Within r²SCAN+U shifted to the HSE06 gap, orthorhombic F6NiRbSc [Imma] is found to have an onset of direct absorption at 1 per μm of 6.60 eV, a calculated onset above band gap of 0.49 eV, an onset of direct absorption at 10 per μm of 8.67 eV, a direct absorption at 589 nm of 0.00 per μm and an efficiency of an ideal solar cell 0.5 μm thick by direct absorption of 0.0 %. Within r²SCAN+U+rVV10 shifted to the HSE06 gap, orthorhombic Br2ClMnNa [Cmcm] is found to have an onset of direct absorption at 1 per μm of 5.07 eV, a calculated onset above band gap of 0.59 eV, an onset of direct absorption at 10 per μm of 5.30 eV, a direct absorption at 589 nm of 0.00 per μm and an efficiency of an ideal solar cell 0.5 μm thick by direct absorption of 0.0 %.